1. Ge2 Si7 Sn1 (I-4m2): r²SCAN magnetic moment 0.00 μB per formula unit
2. B2 lead(II) selenide: r2SCAN+rVV10 net moment per formula unit 0.00 μB
3. Gd3 Ge1 Rh1 Si1 (Pnma): PBE+U (remark: another spin order may be lower) magnetic moment per formula unit 21.82 μB
4. Pb2NiTeO6 (Fm-3m): r2SCAN+U total magnetic moment 0.00 μB/formula unit